Simulation summary

We ran HSE06 on Li2NpSnCl8 (P-1) and found that its calculated band gap is 2.23 eV.

We ran r2SCAN on SrZrO3 (P4mm) and found that its calculated band gap is 3.93 eV.

When Cs2SrVCl6 (Fm-3m) is calculated with HSE06, the calculated band gap is 4.31 eV.

When Cs4Co3F10 (Cmce) is calculated with HSE06, the calculated band gap is 4.98 eV.

When Sr2SnI6 (C2/m) (-1.5% biaxial strain in the (001) plane) is calculated with HSE06+D3(BJ), the calculated band gap is 3.02 eV.

When Ce3Os (Pnma) is calculated with r2SCAN, the calculated band gap is 0.00 eV.

When TaNb12Rh3 (Pmmm) is calculated with r2SCAN, the calculated band gap is 0.00 eV.

When Cd3ZnS2Te2 (R3m) is calculated with SCAN, the calculated band gap is 0.37 eV.

When Cs2PdH4 (P42/mnm) (+2.4% uniaxial strain along [001]) is calculated with PBEsol, the calculated band gap is 2.96 eV.

When Ge4TeSe3 (Pmn21) is calculated with HSE06, the calculated band gap is 0.88 eV.

When SnGeSi4 (P3m1) (at 2 GPa) is calculated with HSE06, the calculated band gap is 0.65 eV.

When BaSr2ZnSi2O8 (P-3m1) is calculated with CAM-B3LYP, the calculated band gap is 9.53 eV.

We ran LDA on Hg6S3Se2Te (P3m1) (on the lattice of Cd6S3Se2Te) and found that its calculated band gap is 0.00 eV.

We ran SCAN+rVV10 on Ca2Pd3Si (R-3m) and found that its calculated band gap is 0.00 eV.

We ran mBEEF on Ni2SnO4 (Fd-3m) (on the lattice of Ni2GeO4) and found that its calculated band gap is 0.60 eV.

When BaPd2GeSe4 (I-42m) is calculated with r²SCAN+rVV10, the calculated band gap is 0.00 eV.